[r2SCAN] SrMgF4 (P21/c): theoretical bandgap = 7.81 eV
[HSE06] RbTl2SbO4 (Cm, monoclinic): theoretical bandgap = 3.32 eV